r²SCAN predicts that MnNiAl2 [#123] (remark: doubtful) has an orbital magnetic moment μL of the most magnetic species of 0.013 μB.
LDA gives FeNi7 [#187] an orbital magnetic moment μL of the most magnetic species of 0.055 μB, a Poisson's ratio (Voigt–Reuss–Hill average) of 0.327, an aggregate compressional wave velocity VP of 6.319 km/s, an isotropic aggregate VS of 3.207 km/s and an elastic-constant Debye temperature TD of 494.3 K.